First-principles data

Task: estimate the r²SCAN result for Y2C2H3 (space group C2/m).
Answer: volume of the conventional unit cell 152.5 Å³ and number of formula units Z 2

Task: estimate the r2SCAN+rVV10 result for Zn2Ni8Sr5NaSi2 (space group P-3m1, no. 164).
Answer: unit cell volume (Z = 1) 392.2 Å³